- CsV3O8 (cesium trivanadate) (space group P21/m, no. 11): r²SCAN+rVV10, harmonic highest lattice vibrational frequency from the r2SCAN meta-GGA 1067 cm⁻¹, vibrational contribution to the entropy at 298 K using the r²SCAN functional 245 J/(mol K), frequency of the most unstable phonon mode from r2SCAN (negative, or 0 if all modes are stable) 0 cm⁻¹, harmonic volumetric specific heat at 298 K from r2SCAN with van der Waals corrections 2.122 MJ/(m³·K)
- AgMg2GaTe4 (space group I-42m): r²SCAN+rVV10, harmonic highest lattice vibrational frequency from the r2SCAN meta-GGA 287 cm⁻¹, vibrational contribution to the entropy at 298 K using the r²SCAN functional 330.4 J/(mol K), frequency of the most unstable phonon mode from r2SCAN (negative, or 0 if all modes are stable) 0 cm⁻¹, square root of the one-axis MSD of tellurium atoms at 0 K calculated with the r²SCAN functional 0.0431 Å, average vibrational frequency of Te (r2SCAN) 103 cm⁻¹, tellurium mean force constant ⟨F⟩ calculated with r2SCAN 107 N/m
- Y3Ni4Zn2 (space group Amm2, no. 38): r²SCAN+rVV10, harmonic highest lattice vibrational frequency from the r2SCAN meta-GGA 239 cm⁻¹, vibrational contribution to the entropy at 298 K using the r²SCAN functional 334.8 J/(mol K), frequency of the most unstable phonon mode from r2SCAN (negative, or 0 if all modes are stable) 0 cm⁻¹, one-dimensional root-mean-square displacement of zinc at 0 K from dispersion-corrected r2SCAN 0.0454 Å, average vibrational frequency of Zn (r2SCAN) 141 cm⁻¹, zinc mean force constant ⟨F⟩ calculated with r2SCAN 83 N/m
- Ag2HgGeTeS3 (space group Cm, no. 8): r²SCAN+rVV10, harmonic highest lattice vibrational frequency from the r2SCAN meta-GGA 388 cm⁻¹, vibrational contribution to the entropy at 298 K using the r²SCAN functional 332.0 J/(mol K), frequency of the most unstable phonon mode from r2SCAN (negative, or 0 if all modes are stable) 0 cm⁻¹, square root of the one-axis MSD of silver atoms at 0 K calculated with the r²SCAN functional 0.0574 Å, average vibrational frequency of Ag (r2SCAN) 72 cm⁻¹, silver mean force constant ⟨F⟩ calculated with r2SCAN 51 N/m
- Ag4CuI5 (space group P-1, no. 2): r²SCAN+rVV10, harmonic highest lattice vibrational frequency from the r2SCAN meta-GGA 145 cm⁻¹, vibrational contribution to the entropy at 298 K using the r²SCAN functional 536 J/(mol K), frequency of the most unstable phonon mode from r2SCAN (negative, or 0 if all modes are stable) 0 cm⁻¹, square root of the one-axis MSD of silver atoms at 0 K calculated with the r²SCAN functional 0.0572 Å, average vibrational frequency of Ag (r2SCAN) 71 cm⁻¹, silver mean force constant ⟨F⟩ calculated with r2SCAN 41 N/m
- InGeTe (space group P3m1, no. 156): r²SCAN+rVV10, harmonic highest lattice vibrational frequency from the r2SCAN meta-GGA 138 cm⁻¹, vibrational contribution to the entropy at 298 K using the r²SCAN functional 149.1 J/(mol K), frequency of the most unstable phonon mode from r2SCAN (negative, or 0 if all modes are stable) 0 cm⁻¹, square root of the one-axis MSD of tellurium atoms at 0 K calculated with the r²SCAN functional 0.0439 Å, average vibrational frequency of Te (r2SCAN) 81 cm⁻¹, tellurium mean force constant ⟨F⟩ calculated with r2SCAN 54 N/m
- ThOSe (thorium oxyselenide) (space group P4/nmm, no. 129): r²SCAN+rVV10, harmonic highest lattice vibrational frequency from the r2SCAN meta-GGA 566 cm⁻¹, vibrational contribution to the entropy at 298 K using the r²SCAN functional 90.3 J/(mol K), frequency of the most unstable phonon mode from r2SCAN (negative, or 0 if all modes are stable) 0 cm⁻¹, harmonic volumetric specific heat at 298 K from r2SCAN with van der Waals corrections 1.951 MJ/(m³·K) [experiment: standard entropy 93.5 J/(mol K) (PbFCl type, 298.15 K, calorimetry)]
- Ag2GeS3 (space group Cmc21, no. 36): r²SCAN+rVV10, harmonic highest lattice vibrational frequency from the r2SCAN meta-GGA 447 cm⁻¹, vibrational contribution to the entropy at 298 K using the r²SCAN functional 229.2 J/(mol K), frequency of the most unstable phonon mode from r2SCAN (negative, or 0 if all modes are stable) 0 cm⁻¹, average vibrational frequency of Ag (r2SCAN) 66 cm⁻¹, silver mean force constant ⟨F⟩ calculated with r2SCAN 47 N/m [experiment: standard entropy 239.1 J/(mol K) (298 K, EMF)]
- Tb5SnTe5 (space group C2/m, no. 12): r²SCAN+rVV10, harmonic highest lattice vibrational frequency from the r2SCAN meta-GGA 161 cm⁻¹, vibrational contribution to the entropy at 298 K using the r²SCAN functional 488 J/(mol K), frequency of the most unstable phonon mode from r2SCAN (negative, or 0 if all modes are stable) 0 cm⁻¹, square root of the one-axis MSD of tellurium atoms at 0 K calculated with the r²SCAN functional 0.0388 Å, average vibrational frequency of Te (r2SCAN) 107 cm⁻¹, tellurium mean force constant ⟨F⟩ calculated with r2SCAN 96 N/m
- KNaPtTe2 (space group Cmc21): r²SCAN+rVV10, harmonic highest lattice vibrational frequency from the r2SCAN meta-GGA 191 cm⁻¹, vibrational contribution to the entropy at 298 K using the r²SCAN functional 216.0 J/(mol K), frequency of the most unstable phonon mode from r2SCAN (negative, or 0 if all modes are stable) 0 cm⁻¹, square root of the one-axis MSD of tellurium atoms at 0 K calculated with the r²SCAN functional 0.0408 Å, average vibrational frequency of Te (r2SCAN) 112 cm⁻¹, tellurium mean force constant ⟨F⟩ calculated with r2SCAN 114 N/m
- BeSnSb2 (space group I-42d): r²SCAN+rVV10, harmonic highest lattice vibrational frequency from the r2SCAN meta-GGA 495 cm⁻¹, vibrational contribution to the entropy at 298 K using the r²SCAN functional 136.0 J/(mol K), frequency of the most unstable phonon mode from r2SCAN (negative, or 0 if all modes are stable) 0 cm⁻¹, square root of the one-axis MSD of tin atoms at 0 K calculated with the r²SCAN functional 0.039 Å, average vibrational frequency of Sn (r2SCAN) 131 cm⁻¹, tin mean force constant ⟨F⟩ calculated with r2SCAN 146 N/m
- ZnTe (space group F-43m): r²SCAN+rVV10, harmonic highest lattice vibrational frequency from the r2SCAN meta-GGA 208 cm⁻¹, vibrational contribution to the entropy at 298 K using the r²SCAN functional 81.2 J/(mol K), frequency of the most unstable phonon mode from r2SCAN (negative, or 0 if all modes are stable) 0 cm⁻¹, square root of the one-axis MSD of tellurium atoms at 0 K calculated with the r²SCAN functional 0.0391 Å, average vibrational frequency of Te (r2SCAN) 117 cm⁻¹, tellurium mean force constant ⟨F⟩ calculated with r2SCAN 127 N/m [experiment: standard entropy 77.8 J/(mol K) (zincblende, 298 K)]
- LiYPtSn (space group F-43m, no. 216): r²SCAN+rVV10, harmonic highest lattice vibrational frequency from the r2SCAN meta-GGA 349 cm⁻¹, vibrational contribution to the entropy at 298 K using the r²SCAN functional 136.8 J/(mol K), frequency of the most unstable phonon mode from r2SCAN (negative, or 0 if all modes are stable) 0 cm⁻¹, square root of the one-axis MSD of tin atoms at 0 K calculated with the r²SCAN functional 0.0349 Å, average vibrational frequency of Sn (r2SCAN) 128 cm⁻¹, tin mean force constant ⟨F⟩ calculated with r2SCAN 125 N/m
- TlBaAg2Te4 (space group I4mm): r²SCAN+rVV10, harmonic highest lattice vibrational frequency from the r2SCAN meta-GGA 133 cm⁻¹, vibrational contribution to the entropy at 298 K using the r²SCAN functional 424.0 J/(mol K), frequency of the most unstable phonon mode from r2SCAN (negative, or 0 if all modes are stable) 0 cm⁻¹, square root of the one-axis MSD of tellurium atoms at 0 K calculated with the r²SCAN functional 0.0434 Å, average vibrational frequency of Te (r2SCAN) 88 cm⁻¹, tellurium mean force constant ⟨F⟩ calculated with r2SCAN 66 N/m
- La2SbI2 (space group P-3m1): r²SCAN+rVV10, harmonic highest lattice vibrational frequency from the r2SCAN meta-GGA 166 cm⁻¹, vibrational contribution to the entropy at 298 K using the r²SCAN functional 238.0 J/(mol K), most negative phonon frequency with r2SCAN+rVV10 (imaginary shown as negative, 0 if no mode is imaginary) 0 cm⁻¹
- ZnAlSbTe (space group R3m, no. 160): r²SCAN+rVV10, harmonic highest lattice vibrational frequency from the r2SCAN meta-GGA 342 cm⁻¹, vibrational contribution to the entropy at 298 K using the r²SCAN functional 146.4 J/(mol K), frequency of the most unstable phonon mode from r2SCAN (negative, or 0 if all modes are stable) 0 cm⁻¹, square root of the one-axis MSD of antimony atoms at 0 K calculated with the r²SCAN functional 0.0395 Å, average vibrational frequency of Sb (r2SCAN) 124 cm⁻¹, antimony mean force constant ⟨F⟩ calculated with r2SCAN 153 N/m
- NiAs-type scandium monotelluride (ScTe): r²SCAN+rVV10, harmonic highest lattice vibrational frequency from the r2SCAN meta-GGA 223 cm⁻¹, vibrational contribution to the entropy at 298 K using the r²SCAN functional 73.0 J/(mol K), frequency of the most unstable phonon mode from r2SCAN (negative, or 0 if all modes are stable) 0 cm⁻¹, square root of the one-axis MSD of tellurium atoms at 0 K calculated with the r²SCAN functional 0.0368 Å, average vibrational frequency of Te (r2SCAN) 116 cm⁻¹, tellurium mean force constant ⟨F⟩ calculated with r2SCAN 117 N/m
- BaSnSb2 (space group I4/mcm, no. 140): r²SCAN+rVV10, harmonic highest lattice vibrational frequency from the r2SCAN meta-GGA 177 cm⁻¹, vibrational contribution to the entropy at 298 K using the r²SCAN functional 186.4 J/(mol K), frequency of the most unstable phonon mode from r2SCAN (negative, or 0 if all modes are stable) 0 cm⁻¹, square root of the one-axis MSD of tin atoms at 0 K calculated with the r²SCAN functional 0.0409 Å, average vibrational frequency of Sn (r2SCAN) 116 cm⁻¹, tin mean force constant ⟨F⟩ calculated with r2SCAN 113 N/m